Task: estimate the r²SCAN+rVV10 result for amorphous Mg36Al35Hf29 oxide (remark: a learned potential made the glass).
Answer: electronic dielectric constant 3.35 and static dielectric constant 13.1

Task: estimate the r²SCAN+rVV10 result for amorphous La51Al34Zr15 oxide (remark: a learned potential made the glass).
Answer: electronic dielectric constant 3.87 and static dielectric constant 21.8

Task: estimate the r²SCAN+rVV10 result for amorphous Al63Si32Ti5 oxide (remark: a learned potential made the glass).
Answer: electronic dielectric constant 2.67 and static dielectric constant 7.14

Q: What does r²SCAN+rVV10 give for melt-quenched amorphous La2O3-SrO (43.8 mol% SrO, balance La2O3) (remark: a learned potential made the glass)?
A: The electronic dielectric constant is 4.00 and the static dielectric constant is 21.9.

Task: estimate the r²SCAN+rVV10 result for melt-quenched amorphous SiO2-B2O3-ZnO-K2O (21.7 mol% ZnO, 10.8 mol% B2O3 and 9.6 mol% K2O, balance SiO2) (remark: a learned potential made the glass; the cells have voids).
Answer: electronic dielectric constant 2.29 and static dielectric constant 5.71

Task: estimate the r²SCAN+rVV10 result for melt-quenched amorphous Al2O3-SiO2-B2O3 (40 mol% SiO2 and 11.2 mol% B2O3, balance Al2O3) (remark: a learned potential made the glass).
Answer: electronic dielectric constant 2.53 and static dielectric constant 6.46

Task: estimate the r²SCAN+rVV10 result for melt-quenched amorphous ZnO-In2O3-SiO2 (22.2 mol% SiO2 and 17 mol% In2O3, balance ZnO) (remark: a learned potential made the glass).
Answer: electronic dielectric constant 3.77 and static dielectric constant 12.3

Q: What does r²SCAN+rVV10 give for amorphous In61Ga26Sn13 oxide (remark: a learned potential made the glass)?
A: The electronic dielectric constant is 4.26 and the static dielectric constant is 15.0.

Q: What does r²SCAN+rVV10 give for melt-quenched amorphous PbO-Bi2O3-BaO-TeO2 (22.2 mol% TeO2, 11.1 mol% Bi2O3 and 11.1 mol% BaO, balance PbO) (remark: a learned potential made the glass)?
A: The electronic dielectric constant is 4.71 and the static dielectric constant is 18.5.

Task: estimate the r²SCAN+rVV10 result for amorphous Si54Al26La14B6 oxynitride with 45% N (remark: a learned potential made the glass).
Answer: electronic dielectric constant 3.44 and static dielectric constant 9.76

Q: What does r²SCAN+rVV10 give for melt-quenched amorphous Al0.39B0.38Si0.23O0.69N0.61 (remark: a learned potential made the glass)?
A: The electronic dielectric constant is 3.14 and the static dielectric constant is 7.12.

Task: estimate the r²SCAN+rVV10 result for melt-quenched amorphous Zr0.61Hf0.39O0.8N0.8 (remark: a learned potential made the glass).
Answer: electronic dielectric constant 6.35 and static dielectric constant 27.1